[WC] tetragonal ordered Sc0.5In0.5N (P4/mmm, No. 123), (110) face, 6.8 Å film: specific surface energy = 1.1 J m-2
[r²SCAN+rVV10] trigonal cadmium iodide Cd3I2 (P-3m1, No. 164), (01-11) face: specific surface energy = 0.0 J m-2
[r²SCAN+rVV10] hexagonal iridium boride IrB (P-6m2, No. 187), (11-20) face: specific surface energy = 2.7 J m-2
[MS2] trigonal In2AlAs2Sb (P3m1, No. 156), (11-20) face, 8.7 Å film (remark: doubtful: it includes the strain energy of another functional's geometry): specific surface energy = 0.6 J m-2
[MACE-MPA-0 (machine-learned potential)] monoclinic intermetallic PdNi (C2/m, No. 12), (001) face, 17.3 Å film: specific surface energy = 1.7 J m-2
[PET-OMat-S (machine-learned potential)] GaAlSb2 (P3m1), (11-20) surface, 6.6 Å film: specific surface energy = 0.5 J m-2
[PET-OMAD-S (machine-learned potential)] γ-Nb4N3 (I4/mmm, No. 139), (100) face, 10.9 Å film: specific surface energy = 1.4 J m-2
[DFT-PBE] ThRuB2 (Pnma), (010) surface: specific surface energy = 2.1 J m-2
[DFT-PBEsol] B33 HfNi, (001) face, 10.0 Å film: specific surface energy = 2.2 J m-2
[DFT-r2SCAN] B2 RuGa (Pm-3m), (210) surface: specific surface energy = 2.2 J m-2
[DFT-r2SCAN] pyrite CuS2, (201) face: specific surface energy = 0.4 J m-2
[DFT-r2SCAN] hexagonal intermetallic LaAuCd (P-62m, No. 189), (11-21) face: specific surface energy = 0.9 J m-2
[r²SCAN+rVV10] AlB2-type NbB2 (P6/mmm), (10-11) surface: specific surface energy = 2.1 J m-2
[MACE-MPA-0 (machine-learned potential)] Th2S3-type Ti2O3 (Pnma, No. 62), (001) face, 16.4 Å film: specific surface energy = 1.4 J m-2
[DFT-r2SCAN] B33 ZrAl, (111) face: specific surface energy = 1.7 J m-2
[DFT-PBE] cubic intermetallic LaY3 (Pm-3m, No. 221), (211) face: specific surface energy = 1.0 J m-2
[EAM (force field)] monoclinic intermetallic TaW2Mo2 (C2/m, No. 12), (100) face, 12.9 Å film: specific surface energy = 2.9 J m-2
[DFT-r2SCAN] cubic intermetallic La2NiCu (Fm-3m, No. 225), (210) face, no spin: specific surface energy = 0.8 J m-2
[DFT-r2SCAN] β-tin Si (I4_1/amd, No. 141), (001) face, 12.4 Å film (remark: doubtful: it includes the strain energy of another functional's geometry): specific surface energy = 0.9 J m-2 [measured: Si (Fd-3m): surface energy 1.23 J/m² ({111} implied)]
[WC] orthorhombic tantalum oxide Ta2O5 (Cmmm, No. 65), (010) face, 6.5 Å film (remark: doubtful: it includes the strain energy of another functional's geometry): specific surface energy = 0.8 J m-2
[r²SCAN+rVV10] monoclinic thallium lead fluoride TlPb2F7 (C2/m, No. 12), (20-1) face: specific surface energy = 0.3 J m-2
[PET-OMAD-S (machine-learned potential)] Cd2HgS2Se (P3m1), (11-20) surface, 8.6 Å film: specific surface energy = 0.3 J m-2
[DFT-r2SCAN] tetragonal platinum silicide Pt4Si (P4/nmm, No. 129), (113) face: specific surface energy = 1.6 J m-2
[DFT-PBE] trigonal PbSn2SSe2 (P-3m1, No. 164), (10-10) face, 7.3 Å film: specific surface energy = 0.3 J m-2
[DFT-PBEsol] rock-salt RbH, (110) face, 12.6 Å film: specific surface energy = 0.3 J m-2
[DFT-PBE] cubic intermetallic PtBe (Pm-3m, No. 221), (100) face: specific surface energy = 1.6 J m-2
[DFT-r2SCAN] rhombohedral Ta2BP (R-3m, No. 166), (11-20) face, 8.3 Å film: specific surface energy = 2.6 J m-2
[PET-MAD-S 1.6 (machine-learned potential)] rhombohedral indium scandium zinc oxide InScZnO4 (R3m, No. 160), (11-20) face, 3.4 Å film: specific surface energy = 1.0 J m-2
[PET-OMAD-S (machine-learned potential)] orthorhombic titanium niobium silicide TiNbSi2 (Cmmm, No. 65), (010) face, 6.7 Å film: specific surface energy = 1.3 J m-2
[DFT-PBE] Y2ScInN4 (R-3m), (11-20) surface, 6.8 Å film: specific surface energy = 1.8 J m-2
[DFT-PBEsol] trigonal intermetallic RhCo2 (P-3m1, No. 164), (10-10) face, 6.8 Å film (remark: doubtful: it includes the strain energy of another functional's geometry): specific surface energy = 2.9 J m-2
[DFT-PBE] cubic cerium indium nitride Ce3InN (Pm-3m, No. 221), (100) face: specific surface energy = 1.0 J m-2